Calculated properties

Calculations on trigonal NaAu3Se2 in P-3m1, No. 164 with HSE06 with spin-orbit coupling yield an excess of the least direct gap over the band gap by HSE06 with spin-orbit coupling of 0.50 eV and a narrowing of HSE06's band gap by spin-orbit coupling of 0.21 eV. Calculations on orthorhombic RbBi2F7 in Cmm2, No. 35 with HSE06 with spin-orbit coupling yield an excess of the least direct gap over the band gap by HSE06 with spin-orbit coupling of 0.09 eV and a narrowing of HSE06's band gap by spin-orbit coupling of 0.61 eV. With HSE06 with spin-orbit coupling, we obtain for monoclinic IrSbP in P21/c, No. 14 an excess of the least direct gap over the band gap by HSE06 with spin-orbit coupling of 0.02 eV and a narrowing of HSE06's band gap by spin-orbit coupling of 0.06 eV. Calculations on monoclinic Li2SeI6 in C2/m, No. 12 with HSE06 with spin-orbit coupling yield an excess of the least direct gap over the band gap by HSE06 with spin-orbit coupling of 0.00 eV and a narrowing of HSE06's band gap by spin-orbit coupling of 0.18 eV. With HSE06 with spin-orbit coupling, we obtain for MoTeSe in P63mc an excess of the least direct gap over the band gap by HSE06 with spin-orbit coupling of 0.46 eV and a narrowing of HSE06's band gap by spin-orbit coupling of 0.02 eV. Calculations on LiZnN in F-43m with HSE06 with spin-orbit coupling yield an excess of the least direct gap over the band gap by HSE06 with spin-orbit coupling of 0.00 eV and a narrowing of HSE06's band gap by spin-orbit coupling of 0.01 eV. Calculations on KBaBi in P-62m with HSE06 with spin-orbit coupling yield an excess of the least direct gap over the band gap by HSE06 with spin-orbit coupling of 0.00 eV and a narrowing of HSE06's band gap by spin-orbit coupling of 0.23 eV.